According to GGA-PBEsol, AlB₃As₄ (space group P4̄3m) has a unit cell volume (8 atoms) of 127.1 Å³ and a volume per atom of 15.89 Å³. At the HSE06 hybrid DFT level, BaSr₂Sc₂O₆ (space group I4/mmm) shows a unit cell volume of 345.8 Å³ and a number of formula units Z of 2.